## cubic Y2O3 in Ia-3, Ca on Y's site next to a vacancy of Y
hybrid DFT (HSE06) results
remark: Ca_Y–v_Y(+2) can rearrange into a lower defect; the host may rearrange around Ca_Y–v_Y(+2)
net spin moment at charge +2: 4 μ_B

## vacancy-ordered double perovskite Cs2TeBr6, +1.5% uniaxial strain along [001]
DFT (r2SCAN) results
electron effective mass m*: 0.46 m₀

## HfSnO4 in Cmmm
ensemble Monte Carlo (on r2SCAN's valleys corrected by HSE06) results
peak drift velocity v_p of electrons: 2.20 10⁷ cm/s
applied field needed to bring electrons to 90% of their highest drift velocity: 420 kV/cm
longitudinal electron mobility (∥ E, Monte Carlo): 210 cm²/Vs
mean electron energy ⟨E⟩ (F = 300 kV/cm): 0.098 eV
electron v_avg from x = 0 to 50 nm under an applied field of 300 kV/cm: 1.65 10⁷ cm/s
electron drift velocity under an applied field of 300 kV/cm: 1.70 10⁷ cm/s

## tetragonal Cs2S2 in P41212, #92
r2SCAN+rVV10 results
formation energy from the elements: -1.15 eV atom⁻¹